We ran r2SCAN+SOC on monoclinic Na3MgCo2O6 in C2, No. 5 and found that its magnetocrystalline anisotropy K is 0.38 MJ/m³ and its E_MAE is 0.28 meV per magnetic atom.
When the 119Sn nuclear gamma resonance (NGR) spectrum of hexagonal SrCaSn in P63/mmc, No. 194 is calculated with DFT-r2SCAN, the Sn isomer shift relative to CaSnO3 or SnO2 is 1.80 mm/s, the tin quadrupole splitting Δ is -0.67 mm/s, the electric field gradient Vzz at Sn is 8.07 ×10²¹ V/m² and the EFG asymmetry (Sn) is 0.00.
We ran vdW-DF3-opt2 on Ca3MgTe4 in Pm-3m and found that its Γ-point frequency of the computational cell's topmost phonon branch is 185.6 1/cm and its alloy formation enthalpy from the Fm-3m parent compounds CaTe and MgTe is 30.40 meV atom⁻¹.
When triclinic CAs2O5 in P1, No. 1 is calculated with r2SCAN+rVV10 and r2SCAN (remark: signs depend on the cell's orientation), the piezoelectric polarisation per unit strain, e11 is -0.63 C/m², the piezoelectric polarisation per unit strain, e12 is -0.14 C/m², the piezoelectric polarisation per unit strain, e13 is -0.34 C/m², the piezoelectric polarisation per unit strain, e14 is 0.04 C/m², the piezoelectric polarisation per unit strain, e15 is -0.17 C/m² and the piezoelectric polarisation per unit strain, e16 is 0.02 C/m².
We ran r2SCAN+SOC on positive charge carriers (holes) in hexagonal BaNb4O11 in P6322, No. 182 and found that its S (600 K, doping 1e+18 cm⁻³) is 796 μV/K, its S (600 K, doping 1e+19 cm⁻³) is 598 μV/K, its S (600 K, doping 1e+20 cm⁻³) is 400 μV/K and its S (600 K, doping 1e+21 cm⁻³) is 208 μV/K.
When tetragonal ZrGeO4 in I41/amd, No. 141 is calculated with DFT-r2SCAN, the effective mass of holes in the a–b plane is 2.0 m_0 and the hole mass parallel to the c-axis is 5.6 m_0.
We ran DFT-r2SCAN on tetragonal PbBi2Nb2O9(001) surface in I4/mmm, No. 139 (remark: perhaps lowered by a distortion) and found that its surface energy γ is 0.75 J/m2.
We ran DFT-r2SCAN on rhombohedral Na3CrH6 in R-3, No. 148 and found that its valence band effective density of states Nv at 300 K is 6.2e+21 cm^-3, its E(VB) − E(VB−1) in the spin channel of the valence-band maximum is 0.00 eV and its energy offset to the valence-band maximum of the other spin channel is 0.65 eV.
When tetragonal MgCo2Al3 in P4/mmm, No. 123 is calculated with DFT-r2SCAN, the average Bader volume per Mg atom is 6.6 Å3, the average Bader volume per Co atom is 20.0 Å3 and the average Bader volume per Al atom is 12.0 Å3.
When tetragonal Ho2Cu2In(201) surface in P4/mbm, No. 127 (terminated by Cu over Ho) is calculated with DFT-r2SCAN, the isotropic surface stress f (tensile positive) is 0.8 N/m.
We ran DFT-r2SCAN on monoclinic Co4Ni3Pd in C2/m, No. 12 and found that its palladium site moment is 0.31 μB.
When orthorhombic TiV4Ir5 in Pmma, No. 51 is calculated with DFT-r2SCAN, the DOS at the Fermi level (SOC included) is 0.53 per eV per atom and the cohesive energy with SOC is 6.14 eV/atom.
We ran r2SCAN+U shifted to the HSE06 gap on monoclinic perovskite BiMnO3 in C2/c, No. 15 and found that its theoretical absorption onset relative to the band gap is 0.06 eV, its E_onset (direct absorption, α = 10/μm) is 2.28 eV, its direct-transition absorption coefficient α(589 nm) is 7.8 per μm and its maximum theoretical PV efficiency for a 0.5-micrometer-thick absorber (direct absorption only) is 27.4 %.
When monoclinic SrAcFe3O7 in P21, No. 4 is calculated with DFT-r2SCAN, the atomic volume is 15.0 Å^3/atom.
When tetragonal CrCo2Ni in P4/mmm, No. 123 is calculated with DFT-r2SCAN, the free-carrier plasma frequency is 4.45 eV, the root-mean-square Fermi velocity is 3.57 ×10⁵ m/s, the resistivity–mean free path product (ρλ) is 9.76 ×10⁻¹⁶ Ω m², the minimum plasma energy ħω_p is 4.44 eV, the largest principal value of ωp is 4.47 eV and the product of bulk resistivity and mean free path (ρ0λ) along the optimal axis is 9.26 ×10⁻¹⁶ Ω m².
We ran r2SCAN+rVV10 on rhombohedral Li2NbBr6 in R-3, No. 148 and found that its electron effective mass m* is 2.50 m_0.
When monoclinic Ca2OClF in C2/m, No. 12 is calculated with r2SCAN shifted to the HSE06 gap, the E_onset (direct absorption, α = 1/μm) is 5.62 eV, the theoretical absorption onset relative to the band gap is 0.26 eV, the E_onset (direct absorption, α = 10/μm) is 6.46 eV, the direct-transition absorption coefficient α(589 nm) is 0.00 per μm and the maximum theoretical PV efficiency for a 0.5-micrometer-thick absorber (direct absorption only) is 0.0 %.
When trigonal V6CrAl2 in P-3m1, No. 164 is calculated with DFT-r2SCAN, the occupation n_3d per V atom is 4.0, the barycentre of the filled part of the V 3d band referenced to the Fermi energy is -1.47 eV, the occupation n_3d per Cr atom is 5.2, the barycentre of the filled part of the Cr 3d band referenced to the Fermi energy is -1.78 eV, the occupation n_3p per Al atom is 2.5 and the barycentre of the filled part of the Al 3p band referenced to the Fermi energy is -3.28 eV.
When rhombohedral Sc2SBr2 in R-3m, No. 166 is calculated with rev-vdW-DF2, the ΔHf is -1.86 eV/atom.
We ran r2SCAN+rVV10 on orthorhombic SrLaAuTeSe2 in Cmcm, No. 63 and found that its ΔHf is -1.64 eV/atom.
We ran r2SCAN+U on monoclinic Na2MnGeO4(100) surface in Pc, No. 7 and found that its surface energy γ is 0.93 J/m2.
When Au8GaSi2 in C2/m is calculated with DFT-r2SCAN, the average Bader volume per Au atom is 20.0 Å3, the average Bader volume per Ga atom is 12.6 Å3 and the average Bader volume per Si atom is 11.8 Å3.
When BaSrLaRuO6 in R3 is calculated with DFT-HSE06 (remark: not the ground state), the lowest q = 0 optical phonon frequency ν_opt (minus sign if imaginary) is 83.44 1/cm.
When cubic Sr4ZnTi3O12 in Im-3m, No. 229 is calculated with DFT-r2SCAN, the modulus of rigidity (G) is 89.3 GPa, the Young's modulus (Y) is 225 GPa, the Poisson's ratio is 0.26, the ρ_calc is 5.18 g cm⁻³, the bulk modulus −V(∂P/∂V) is 157 GPa and the A^U is 0.00.